Crystal, Space group, Case, Functional, Result
Mg₂Ir₃Sb, -, "(101̄0) thin film, about 8 Å thick (on the ordered crystal's own axes), with Cd for the outermost Mg", BEEF-vdW, calculated band gap 0.0 eV
rhombohedral Sr₂ZnNbO₆, No. 148, -, HSE06, calculated gap of one spin 5.50 eV